Computed values

Q: What does r2SCAN meta-GGA give for the filled skutterudite Co4SnSb12 (100) surface (top layer SnSb4, then 2 Sb)?
A: The electron work function is 4.57 eV.

Task: estimate the r2SCAN meta-GGA result for LaHfTaO6 (P-31c).
Answer: αe 5.11, electron polaron binding energy 370 meV, hole Fröhlich parameter αh 4.40, polaron binding energy for holes 322 meV and average LO phonon energy 68 meV

Q: What does r2SCAN meta-GGA give for a neutral Co vacancy in Sr2Cu2CoO2S2 (I4/mmm) (Co-rich)?
A: The defect formation energy (no ionic relaxation) is 2.31 eV and the ΔM_tot is 1 μB.

Q: What does DD-r2SCANH give for half-Heusler ZrRhSb?
A: The theoretical band gap is 1.58 eV.

Q: What does HSE06 + spin-orbit coupling give for n-type carriers in Rb2Zn3S4 (Ibam, No. 72)?
A: The (PF/τ)_max (900 K, abs(S) ≥ 100 μV/K) is 11 ×10¹⁰ W/(m K² s).

Q: What does HSE06 hybrid DFT give for electrons trapped by the film itself in amorphous La20Al20O60 (remark: this method missed its lab check; a learned potential made the glass; only 2 of 6 sites gave a value)?
A: The σ[ε_vert(-1→-2) − E_VBM] over sites is 0.10 eV.

Task: estimate the HSE06 hybrid DFT result for NaIn4I5 (R-3m) (+1.2% biaxial strain in the (0001) plane).
Answer: theoretical band gap 2.08 eV

Q: What does r2SCAN with HSE06 band edges give for O vacancy in Ca2LaNbO6 (R3) (site 9b at 0.07 0.67 0.28, in the growth that favours it most) (remark: further charges may be stable)?
A: The energy of defect formation with the Fermi level at the gap centre is -0.31 eV.

Task: estimate the HSE06 + spin-orbit coupling result for n-type carriers in aluminum vanadate (I-4, No. 82).
Answer: Seebeck coefficient (1e+18 cm⁻³ doping, 300 K) -761 μV K⁻¹, Seebeck coefficient (1e+19 cm⁻³ doping, 300 K) -563 μV K⁻¹, Seebeck coefficient (1e+20 cm⁻³ doping, 300 K) -366 μV K⁻¹ and Seebeck coefficient (1e+21 cm⁻³ doping, 300 K) -178 μV K⁻¹

Q: What does r2SCAN+U give for Ca2V3O8 (P6_3, No. 173)?
A: The one-dimensional rms displacement of Ca atoms at 298 K is 0.088 angstrom, the one-dimensional rms displacement of V atoms at 298 K is 0.082 angstrom and the one-dimensional rms displacement of O atoms at 298 K is 0.089 angstrom.

Q: What does r2SCAN+U shifted to the HSE06 gap give for Li3MoO4 (Pmmn, No. 59)?
A: The long-wavelength refractive index is 2.07, the clamped-ion dielectric permittivity ε(∞) is 4.30, the optical constant n at 589 nm is 1.99, the long-wavelength birefringence is 0.081, the Δn(589 nm) is 0.394 and the absorption threshold for vertical transitions at α = 1 μm⁻¹ is 1.43 eV.

Q: What does DFT (PBEsol) give for Al2Ga2N2PAs (Amm2) (1 + 1 superlattice) (remark: doubtful)?
A: The optical constant n at 193 nm is 2.094.